Computed values

compound; space group; functional; remark; result
tetragonal Mo5Si3; I4/mcm; vdW-DF3-opt2; -; magnetic moment per formula unit 0.00 μB
LaIr3B2; P6/mmm, no. 191; r2SCAN+rVV10; -; magnetic moment per formula unit 0.00 μB
Ca2InCrO5; Ima2, no. 46; PBE+U; -; magnetic moment 0.00 μB per formula unit
CsNa2VO4; I-42m, no. 121; r²SCAN; -; net moment per formula unit 0.00 μB
V4SeS3; P63/mmc; r²SCAN; -; M_tot per f.u. 0.00 μ_B
cesium nickel chloride; P63/mmc, no. 194; rSCAN; other calculations of this phase find no net moment; magnetic moment per formula unit 2.0 μB
MnCuGa; P63/mmc; LDA; other calculations of this phase find no net moment; net magnetic moment 2.83 μB/formula unit
Ac3InO; Pm-3m, no. 221; revTPSS; -; net magnetic moment 0.00 μB/formula unit
calcium hydride iodide; P4/nmm, no. 129; optB86b-vdW; -; magnetic moment per formula unit 0.00 μB
1T-titanium ditelluride; -; optB88-vdW; -; magnetic moment 0.00 μB/formula unit
Ta2O2N; P-6, no. 174; r²SCAN; -; net moment per formula unit 0.00 μB
Eu2PdGa10; I4/mmm, no. 139; PBE+U; -; total magnetic moment 0.00 μB per formula unit
SrCu2F6; P-31m, no. 162; r2SCAN+rVV10; another spin order may be lower; total spin moment 2.00 μB per formula unit
RuFe2Pd; P4/mmm; GGA-PBEsol; not the ground state; magnetic moment 6.78 μB per formula unit
Hf2WTiO8; Cmm2; r²SCAN; "doubtful; another spin order may be lower"; net magnetic moment 2.00 μB per formula unit
Mn8GeSbTe4; Cmmm; r²SCAN; -; magnetic moment 0.00 μB/formula unit